Simulation summary

At the r2SCAN meta-GGA level, a rutile tantalum(IV) oxide(001) slab (terminated by half a layer of TaO₂ over TaO₂) shows a work function of 3.3 eV.
According to HSE06 hybrid DFT, ordered Mg₀.₅Cd₁.₅Pd (space group P6/mmm) has a lowest optical phonon at the zone centre (negative if imaginary) of -43.21 cm⁻¹.